Calculated properties

We ran rVV10 on CdSnSSe [Pmm2] and found that its conventional cell volume (8 atoms) is 203.9 Å³.
When Ba$_2$AlTe$_4$ (barium aluminum telluride) [P2$_1$/m] is calculated with r2SCAN+rVV10, the conventional cell volume (14 atoms) is 509.6 Å³.
We ran PBEsol on LiLu$_4$InS$_8$ (lithium lutetium indium sulfide) [F$\bar{4}$3m] and found that its conventional cell volume (56 atoms) is 1291 Å³.
When KNaCu$_2$Se$_2$ (potassium sodium copper selenide) [P$\bar{3}$m1] is calculated with HSE06, the cell volume is 134.7 Å³ and the number of formula units Z is 1.
When indium selenide bromide [Pnma] is calculated with MACE-MPA-0+D3(BJ) (machine-learned potential), the cell volume is 366.5 Å³, the number of formula units Z is 4 and the volume per atom is 30.54 Å³.
We ran PET-OMat-S (machine-learned potential) on Na$_4$Cu$_2$PSb [Amm2] and found that its cell volume is 358.3 Å³, its number of atoms in the cell is 16 and its volume per atom is 22.39 Å³.
We ran PBEsol on Pb$_3$ZrTi$_2$O$_9$ (lead zirconium titanium oxide) [Pm] and found that its unit cell volume is 197.8 Å³ and its number of atoms in the cell is 15.
We ran r2SCAN on SrBe$_2$F$_6$ (strontium beryllium fluoride) [Fmm2] and found that its volume of the conventional unit cell (Z = 4) is 418.0 Å³.